C9H10O4 (space group P1) by r2SCAN+rVV10 -> shear modulus 7.3 GPa, Young's modulus 19.4 GPa, Poisson ratio 0.33, density 1.54 g/cm³, hydrostatic bulk modulus 15.0 GPa, universal anisotropy index 11
TiRuGe (space group Ima2) by r2SCAN -> nearest neighbours (Ru–Ge) 2.44 Å, nearest neighbours (Ti–Ge) 2.63 Å
ScCo (space group Pm-3m) by Meep, on r2SCAN -> wire-grid extinction ratio at 193 nm 9.6 dB, wire-grid transmittance at 193 nm 26 %
Ru5Pt3 (space group C2/m) by r2SCAN (remark: doubtful: it includes the strain energy of another functional's geometry) -> formation energy 0.07 eV/atom
Y(CN2)F (space group P21/m), p-type carriers by r2SCAN+SOC -> Seebeck coefficient at 300 K (doping 1e+18 per cm³) 572 μV/K, Seebeck coefficient at 300 K (doping 1e+19 per cm³) 374 μV/K, Seebeck coefficient at 300 K (doping 1e+20 per cm³) 181 μV/K, Seebeck coefficient at 300 K (doping 1e+21 per cm³) 80 μV/K
Th3P4-type Pa3As4 by r2SCAN -> mean Bader charge (Pa) 1.76 e, mean Bader charge (As) -1.32 e
B8O (space group Cm), at T = 600 K by r2SCAN -> cubic forces at classical thermal displacements percent of harmonic 16, four phonon percent of heat carrying phonons scattering 3, tunnelling percent of conductivity 2
Ba3BiAs (space group P21/c) by r2SCAN+rVV10 -> mean electron effective mass 0.27 m_e
Sr3GeP4 (space group Pnma) by r2SCAN+rVV10 -> energy above hull 75 meV/atom, cohesive energy 3.98 eV/atom, density 3.83 g/cm³
VO(PO4) (vanadium oxyphosphate) (space group C2/m) by HSE06 -> electronic permittivity 3.61, refractive index 1.90, birefringence 0.339, reflectance below the gap 0.096, electronic polarisability 8.91 Å³ per formula unit
KLi2LaBr6 (space group R3) by r2SCAN -> volume 30.4 Å³/atom
C4H4Li2O6 (dilithium tartrate) (space group Cc) by r2SCAN+rVV10 -> distance to the next valence band 0.00 eV
LiLuScTaO6 (space group Pc) by an optimally tuned hybrid (PBE-based, with a spin-orbit correction) -> calculated excess of the least direct gap over the band gap, by the optimally tuned hybrid 0.00 eV
Ag2As3 (space group C2/m) by HSE06+SOC -> undoped Seebeck coefficient (best conducting, 600 K) -248 μV/K, undoped Seebeck coefficient (best conducting, 900 K) -206 μV/K, undoped Seebeck coefficient (second, 600 K) -500 μV/K, undoped Seebeck coefficient (second, 900 K) -323 μV/K, undoped Seebeck coefficient (third, 600 K) 69 μV/K, undoped Seebeck coefficient (third, 900 K) -13 μV/K
Ca2Ga6Al (space group P-3m1) by r2SCAN (remark: metallic, and in good metals electrons carry most of the heat) -> bulk over shear modulus 1.86, longitudinal sound speed 4.61 km/s, transverse sound speed 2.58 km/s, mean sound speed 2.87 km/s, Debye temperature 318 K, minimum lattice thermal conductivity 0.75 W/(m K)
KTlOs2O8 (space group C2/m) by HSE06 -> calculated least direct gap 1.77 eV
chalcopyrite beryllium silicon nitride by PET-OMAD-S (machine-learned potential) -> formation energy -1.37 eV/atom
SrPtIrO6 (space group P312), at 600 K by r2SCAN -> median speed (heat carriers along the best direction) 1.9 km/s, median lifetime (heat carriers along the best direction) 6.0 ps
beta-gallium monosulfide (space group P63/mmc), S-site As, at the chemical potential limit most favorable to the defect by r2SCAN+rVV10 with HSE06 band edges -> formation energy with Fermi level in mid gap 0.73 eV
TiIr2 (space group C2/m) by r2SCAN -> density 16.46 g/cm³, energy above competing phases 42 meV/atom, cohesive energy 7.12 eV/atom, states at Fermi level 0.46 per eV per atom
Sr4PtAu (space group P4/mmm) by r2SCAN -> mean interband ε2 from 800 to 2500 nm 22
CsGdBeTe3 (space group Cmcm) by r2SCAN+rVV10 -> largest spin moment within a sphere 7.01 μB, best other order less best altermagnet -0.9 meV per magnetic atom
Pd6AuGe (space group P4/mmm) by r2SCAN -> unscreened plasma energy of free electrons 4.66 eV, least unscreened plasma energy over polarisations 4.51 eV, plasmonic quality −ε1/ε2 at 633 nm 0.36, sunlight absorbed by an opaque piece 34 %, daylight through a 10 nm film 25 %, width of hyperbolic range 0.00 eV
cubic AlAs(110)/rhombohedral BaGeF6(11-20) by r2SCAN+rVV10 with HSE06 band edges -> valence offset (film less substrate) 6.01 eV, conduction offset (film less substrate) -0.57 eV